compound & symmetry & method & remark & adsorption energy of atomic oxygen at the GGA-RPBE level [eV] \\
\hline
trigonal Co₂AlSi₂ & #164 & RPBE & −0.49 eV on another face & 0.11 \\